Calculated properties

Ba₃CrN₃ (P6₃/m), n-type carriers / HSE06 with spin–orbit coupling / Seebeck coefficient S at T = 600 K and doping concentration 1e+18 cm⁻³ -16 μV K⁻¹ / Seebeck coefficient S at T = 600 K and doping concentration 1e+19 cm⁻³ -16 μV K⁻¹ / Seebeck coefficient S at T = 600 K and doping concentration 1e+20 cm⁻³ -17 μV K⁻¹ / Seebeck coefficient S at T = 600 K and doping concentration 1e+21 cm⁻³ 3 μV K⁻¹
GeB4O7 (Pmn21), electrons / HSE06 with spin–orbit coupling / Seebeck coefficient S at T = 600 K and doping concentration 1e+18 cm⁻³ -564 μV K⁻¹ / Seebeck coefficient S at T = 600 K and doping concentration 1e+19 cm⁻³ -367 μV K⁻¹ / Seebeck coefficient S at T = 600 K and doping concentration 1e+20 cm⁻³ -181 μV K⁻¹ / Seebeck coefficient S at T = 600 K and doping concentration 1e+21 cm⁻³ -48 μV K⁻¹
ZnRh2O4 (Fd-3m), holes / r2SCAN with spin–orbit coupling (remark: The undoped crystal's own electrons and holes change the coefficient by 10 μV/K or more up to 10¹⁸ per cm³ at 900 K, and the second set's often at heavier doping and lower temperature too. Those values hang on the gap, and on giving electrons and holes the same relaxation time. r2SCAN usually makes a gap too narrow. HSE06 gives these bands a gap of 2.92 eV) / Seebeck coefficient S at T = 600 K and doping concentration 1e+18 cm⁻³ 868 μV K⁻¹ / Seebeck coefficient S at T = 600 K and doping concentration 1e+19 cm⁻³ 670 μV K⁻¹ / Seebeck coefficient S at T = 600 K and doping concentration 1e+20 cm⁻³ 472 μV K⁻¹ / Seebeck coefficient S at T = 600 K and doping concentration 1e+21 cm⁻³ 276 μV K⁻¹
PtSnSe₄ (C2/m), n-type carriers / r2SCAN with spin–orbit coupling (remark: The undoped crystal's own electrons and holes change the coefficient by 10 μV/K or more up to 10¹⁸ per cm³ at 600 K and up to 10¹⁹ at 900 K, and the second set's often at heavier doping and lower temperature too. Those values hang on the gap, and on giving electrons and holes the same relaxation time. r2SCAN usually makes a gap too narrow. HSE06 gives these bands a gap of 0.99 eV) / Seebeck coefficient S at T = 600 K and doping concentration 1e+18 cm⁻³ -692 μV K⁻¹ / Seebeck coefficient S at T = 600 K and doping concentration 1e+19 cm⁻³ -508 μV K⁻¹ / Seebeck coefficient S at T = 600 K and doping concentration 1e+20 cm⁻³ -314 μV K⁻¹ / Seebeck coefficient S at T = 600 K and doping concentration 1e+21 cm⁻³ -142 μV K⁻¹
CuBeGaSe₃ (Cm), n-type carriers / r2SCAN with spin–orbit coupling / Seebeck coefficient S at T = 600 K and doping concentration 1e+18 cm⁻³ -439 μV K⁻¹ / Seebeck coefficient S at T = 600 K and doping concentration 1e+19 cm⁻³ -262 μV K⁻¹ / Seebeck coefficient S at T = 600 K and doping concentration 1e+20 cm⁻³ -138 μV K⁻¹
BaAl4Sb2O12 (I4/m), electrons / r2SCAN with spin–orbit coupling / Seebeck coefficient S at T = 600 K and doping concentration 1e+18 cm⁻³ -485 μV K⁻¹ / Seebeck coefficient S at T = 600 K and doping concentration 1e+19 cm⁻³ -290 μV K⁻¹ / Seebeck coefficient S at T = 600 K and doping concentration 1e+20 cm⁻³ -118 μV K⁻¹
anti-Ruddlesden-Popper Sr4Sb2O (I4/mmm), electrons / r2SCAN with spin–orbit coupling / Seebeck coefficient S at T = 600 K and doping concentration 1e+18 cm⁻³ -434 μV K⁻¹ / Seebeck coefficient S at T = 600 K and doping concentration 1e+19 cm⁻³ -243 μV K⁻¹ / Seebeck coefficient S at T = 600 K and doping concentration 1e+20 cm⁻³ -93 μV K⁻¹